DFT results

Compound, Space group, Functional, Remark, Result, observed
trigonal Se, P3121, r2SCAN+rVV10 and r2SCAN, signs depend on the cell's orientation, piezoelectric strain coefficient (d11) -63.6 pC/N; piezoelectric strain coefficient (d14) 45.4 pC/N, "piezoelectric coefficient d14 25 pC/N (trigonal, single crystal, resonance and wave methods)"
RbPbLaBr₆, "P3̄1c, trigonal", r2SCAN+rVV10, -, volume 40 Å³/atom, -